Calculated properties

At the r²SCAN level, Pd6PtCu (P4/mmm) shows an E_f of -0.03 eV atom⁻¹.
At the r2SCAN+rVV10 level, Sr3GeO(010) [Pnma] on a RbAlF4(001) [P4/mbm] substrate shows a separation work of 0.684 J/m2, a shortest interatomic distance across the interface of 2.52 angstrom and a potential step due to the interface dipole of 3.24 eV.